crystal & symmetry & case & method & min. optical phonon freq. at Γ (imag. as negative) [cm-1] \\
\hline
IrCsSe2 & P-3m1 & in the CsIrS2 lattice & PBEsol & 71.14 \\